DFT results

- KCr2F12 [P-1]: r²SCAN+U+rVV10 avg. Bader vol. (K) 18.0 Å³, avg. Bader vol. (Cr) 5.5 Å³, avg. Bader vol. (F) 13.4 Å³
- C6H12MnN8O4 [P-1, no. 2]: r²SCAN+rVV10 avg. Bader vol. (Mn) 9.5 Å³, avg. Bader vol. (C) 9.0 Å³, avg. Bader vol. (O) 16.2 Å³, avg. Bader vol. (N) 13.0 Å³, avg. Bader vol. (H) 4.5 Å³
- C10H7F3N2O2 [P21, no. 4]: r²SCAN+rVV10 avg. Bader vol. (C) 9.5 Å³, avg. Bader vol. (H) 6.2 Å³, avg. Bader vol. (O) 16.1 Å³, avg. Bader vol. (N) 13.7 Å³, avg. Bader vol. (F) 15.1 Å³
- TlSbH2F8 [C2/m, no. 12]: r²SCAN+rVV10 avg. Bader vol. (Tl) 30.6 Å³, avg. Bader vol. (Sb) 8.1 Å³, avg. Bader vol. (H) 1.1 Å³, avg. Bader vol. (F) 15.7 Å³
- C15H19AgBrN3O [P-1, no. 2]: r²SCAN+rVV10 avg. Bader vol. (Ag) 25.7 Å³, avg. Bader vol. (C) 9.6 Å³, avg. Bader vol. (O) 17.0 Å³, avg. Bader vol. (N) 11.9 Å³, avg. Bader vol. (H) 6.4 Å³, avg. Bader vol. (Br) 36.9 Å³
- Hf2CoRhAs2 [Pm, no. 6]: r2SCAN meta-GGA avg. Bader vol. (Hf) 13.9 Å³, avg. Bader vol. (Co) 14.2 Å³, avg. Bader vol. (Rh) 19.2 Å³, avg. Bader vol. (As) 21.1 Å³
- C10H22N4S2 [P21/c, no. 14]: r²SCAN+rVV10 avg. Bader vol. (C) 9.4 Å³, avg. Bader vol. (H) 5.7 Å³, avg. Bader vol. (N) 13.9 Å³, avg. Bader vol. (S) 31.1 Å³
- ZrTi2Al [Cmcm, no. 63]: r2SCAN meta-GGA avg. Bader vol. (Zr) 19.1 Å³, avg. Bader vol. (Ti) 15.5 Å³, avg. Bader vol. (Al) 22.7 Å³
- Sr3MgIn2 [P4/mmm, no. 123]: r2SCAN meta-GGA avg. Bader vol. (Sr) 23.0 Å³, avg. Bader vol. (Mg) 44.5 Å³, avg. Bader vol. (In) 46.7 Å³
- RbPuO(AsO4) [C2/c, no. 15]: r²SCAN+U avg. Bader vol. (Rb) 25.0 Å³, avg. Bader vol. (Pu) 16.8 Å³, avg. Bader vol. (As) 8.0 Å³, avg. Bader vol. (O) 17.0 Å³
- TlB3O5 [P212121]: r2SCAN meta-GGA avg. Bader vol. (Tl) 30.3 Å³, avg. Bader vol. (B) 1.4 Å³, avg. Bader vol. (O) 15.2 Å³
- Rb4BiPa3O12 [Im-3m, no. 229]: r2SCAN meta-GGA avg. Bader vol. (Rb) 22.2 Å³, avg. Bader vol. (Bi) 13.1 Å³, avg. Bader vol. (Pa) 15.5 Å³, avg. Bader vol. (O) 14.9 Å³
- Ba2Cu3ZnGe4 [P-4m2, no. 115]: r2SCAN meta-GGA avg. Bader vol. (Ba) 24.5 Å³, avg. Bader vol. (Cu) 16.4 Å³, avg. Bader vol. (Zn) 16.1 Å³, avg. Bader vol. (Ge) 22.2 Å³
- C4H12Mo5N2O16 [C2/c, no. 15]: r²SCAN+U+rVV10 avg. Bader vol. (N) 10.2 Å³, avg. Bader vol. (H) 4.9 Å³, avg. Bader vol. (Mo) 9.3 Å³, avg. Bader vol. (C) 7.8 Å³, avg. Bader vol. (O) 15.1 Å³
- BiMg2VO6 [Cmcm, no. 63]: r2SCAN meta-GGA avg. Bader vol. (Bi) 21.6 Å³, avg. Bader vol. (Mg) 5.0 Å³, avg. Bader vol. (V) 7.3 Å³, avg. Bader vol. (O) 15.6 Å³
- Ba3HfF10 [Cmcm, no. 63]: r2SCAN meta-GGA avg. Bader vol. (Ba) 23.5 Å³, avg. Bader vol. (Hf) 9.3 Å³, avg. Bader vol. (F) 14.1 Å³